1. VNa₃OS₃ in Cmc2₁, gap: HSE06, wavelength: 589, thickness: 500: r2SCAN+rVV10 with independent particles and HSE06's gap, at 589 nm refractive index at 589 nm (for photon energies below the direct gap) 2.33, Δn at 589 nm (for hν < direct Eg) 0.414
2. RbMnO2 in Cmcm: r2SCAN+U+rVV10 mean atomic volume 14 A^3/atom